Simulation summary

intermetallic Mg₄Au₆InHg (P2/m) | HSE06 | volume of the unit cell: 219.7 Å³ | number of formula units Z: 1 | volume per atom: 18.31 Å³